Computed values

Crystal; Space group; Method; Result
orthorhombic FeCo₂B; Pnma; r2SCAN+DMFT at 600 K with a fixed double counting; "resistivity's change with a tenth of the assumed scattering rate 7 %; paramagnet's power factor at 600 K by DMFT 0.1 μW/(cm K²); paramagnet's electronic thermal conductivity at 600 K by DMFT 15.0 W/(m K)"
kagome Fe₃Sn₂; R3̄m; r2SCAN+DMFT at 600 K with a fixed double counting; "resistivity's change with a tenth of the assumed scattering rate 2 %; paramagnet's electronic thermal conductivity at 600 K by DMFT 7.3 W/(m K)"